crystal & symmetry & method & result \\
\hline
C12H18Cl4N4Zn & P-1, no. 2 & r2SCAN+rVV10 & unit cell volume (78 atoms) 857.2 Å³; volume per atom 10.99 Å³ \\
ordered Hg0.5Cd0.5S & P-4m2, no. 115 & DFT (r2SCAN) & conventional cell volume 102.8 Å³; number of atoms in the cell 4; volume per atom 25.71 Å³ \\
Cd3ZnTe2Se2 & Amm2, no. 38 & PET-OMAD-S+D3(BJ) (machine-learned potential) & unit cell volume 456.2 Å³; number of formula units Z 2 \\
galena (PbS) & - & revPBE+D3 & cell volume V 207.0 Å³; number of formula units Z 4 \\
Co4Pd3Fe2 & C2/m & DFT (r2SCAN) & unit cell volume (18 atoms) 228.6 Å³ \\
Mg2Pb3S4Se & R3m, no. 160 & DFT (PBEsol) & conventional cell volume (hexagonal axes) 879.6 Å³; number of formula units Z 3 \\
InAlAsSb & P3m1, no. 156 & DFT (r2SCAN) & cell volume (4 atoms) 115.0 Å³ \\
NaInSe2 & R-3m, no. 166 & DFT (PBEsol) & unit-cell volume (hexagonal axes) 285.7 Å³; number of atoms in the cell 12 \\
Cu3Si3B2 & P-1, no. 2 & DFT (r2SCAN) & unit-cell volume 616.3 Å³; number of formula units Z 6 \\
BaTiOF4 & Pbcm, no. 57 & DFT (r2SCAN) & unit cell volume 391.7 Å³; number of formula units Z 4; volume per atom 13.99 Å³ \\
3R-MoS2 & R3m & DFT (LDA) & conventional cell volume (hexagonal axes, 9 atoms) 151.5 Å³ \\
Ti5NbN6 & P-3m1, no. 164 & DFT (PBE) & volume of the conventional unit cell (Z = 1) 117.5 Å³; volume per atom 9.794 Å³ \\
Rh4PdSi2 & R-3m & DFT (PBEsol) & unit cell volume (hexagonal axes) 291.3 Å³; number of formula units Z 3 \\
Ga4PSb3 & R3m, no. 160 & PET-OMAD-S (machine-learned potential) & cell volume (hexagonal axes) 630.8 Å³; number of formula units Z 3; volume per atom 26.28 Å³ \\
BaCu2S2 & I4/mmm, no. 139 & PET-MAD-S 1.6 (machine-learned potential) & conventional cell volume (Z = 2) 190.1 Å³ \\
Ge9Si7 & Cm, no. 8 & GFN1-xTB (tight binding) & conventional cell volume 744.4 Å³; number of formula units Z 2 \\